Er2ZrS5 [Pnma] by DFT (r2SCAN) → volume of the unit cell (32 atoms) 639.0 Å³
ScAlN2 [P4/mmm, No. 123] by WC → volume of the unit cell 39.87 Å³, number of atoms in the cell 4, volume per atom 9.967 Å³
Sc2Te3 (scandium(III) telluride) [C2/c, No. 15] by DFT (r2SCAN) → volume of the unit cell (Z = 4) 606.0 Å³
Sc2Se3 [Fddd] by DFT (r2SCAN) → volume of the unit cell 1939 Å³, number of formula units Z 16, volume per atom 24.24 Å³
ZrPd5In4 [P4/mmm, No. 123] by PET-OMat-S (machine-learned potential) → volume of the unit cell (10 atoms) 184.0 Å³
Sn4Ge7Si [P3m1, No. 156] by DFT (r2SCAN) → volume of the unit cell 317.8 Å³, number of atoms in the cell 12
TaGeAs [I4mm] by optB88-vdW → volume of the unit cell (6 atoms) 102.9 Å³
Ge7Si [P3m1, No. 156] by MACE-MPA-0 (machine-learned potential) → volume of the unit cell 184.3 Å³, number of formula units Z 1, volume per atom 23.04 Å³
FeNiSe4 [P21/c, No. 14] by MACE-MPA-0 (machine-learned potential) → volume of the unit cell 200.0 Å³, number of atoms in the cell 12
HfNbCN [R3m, No. 160] by DFT (LDA) → volume of the unit cell (hexagonal axes, Z = 3) 132.9 Å³
SrV10O15 [Cmce, No. 64] by DFT (r2SCAN) → volume of the unit cell (104 atoms) 1084 Å³, volume per atom 10.42 Å³
Pb3(BO3)2 [C2/m, No. 12] by vdW-DF3-opt2 → volume of the unit cell (22 atoms) 332.4 Å³
Ge3Si3N8 [C2, No. 5] by PET-OMat-S (machine-learned potential) → volume of the unit cell (28 atoms) 298.8 Å³
Na3Ag2Cu(CN)6 [C2/m] by DFT (r2SCAN) → volume of the unit cell 606.2 Å³, number of formula units Z 2
In3AlGeSiAs4 [Pmn21, No. 31] by r²SCAN+rVV10 → volume of the unit cell (20 atoms) 508.2 Å³
Rb2KBi2Cl9 [P321] by r²SCAN+rVV10 → volume of the unit cell (Z = 1) 449.3 Å³, volume per atom 32.09 Å³
CsSnGaF6 [P1, No. 1] by DFT (LDA) → volume of the unit cell (Z = 1) 151.4 Å³
V3CoNi2 [P4/mmm, No. 123] by r²SCAN+rVV10 → volume of the unit cell 68.56 Å³, number of atoms in the cell 6
Ca2Nb2O7 [Cmc21] by DFT (PBEsol) → volume of the unit cell (44 atoms) 566.1 Å³
TiTaRuCo3 [R3m] by HSEsol → volume of the unit cell (hexagonal axes, 18 atoms) 224.1 Å³
Cs2PbSe3 [Cmcm, No. 63] by DFT (PBEsol) → volume of the unit cell 923.6 Å³, number of formula units Z 4
BaTaO3 [Pm-3m, No. 221] by SevenNet-0 (machine-learned potential) → volume of the unit cell (5 atoms) 70.89 Å³, volume per atom 14.18 Å³
LiYbTe2 [P4/mmm] by hybrid DFT (HSE06) → volume of the unit cell 109.2 Å³, number of atoms in the cell 4, volume per atom 27.29 Å³
Cd4OS3 [Pmn21] by HSE06+D3 → volume of the unit cell 352.0 Å³, number of atoms in the cell 16
Cs2AgCoI4Cl2 [C2/m, No. 12] by SevenNet-l3i5+D3(BJ) (machine-learned potential) → volume of the unit cell (Z = 2) 689.5 Å³
NaAsSe2 [Pbca] by AM05 → volume of the unit cell 1742 Å³, number of atoms in the cell 64
kesterite Cu2BeSnSe4 by hybrid DFT (HSE06) → volume of the unit cell 347.7 Å³, number of formula units Z 2, volume per atom 21.73 Å³
delafossite CuGaO2 [R-3m] by optB88-vdW → volume of the unit cell (hexagonal axes) 135.5 Å³, number of atoms in the cell 12
Gd2CN2O2 [P-3m1] by DFT (r2SCAN) → volume of the unit cell 101.7 Å³, number of formula units Z 1
inverse perovskite strontium lithium hydride [Pm-3m, No. 221] by LAK → volume of the unit cell 55.62 Å³, number of formula units Z 1
CsCd4As3 [P4/mmm, No. 123] by r²SCAN+rVV10 → volume of the unit cell (8 atoms) 218.2 Å³
Cd3MgSeTe3 [R3m, No. 160] by PET-OMAD-S (machine-learned potential) → volume of the unit cell (hexagonal axes) 775.8 Å³, number of formula units Z 3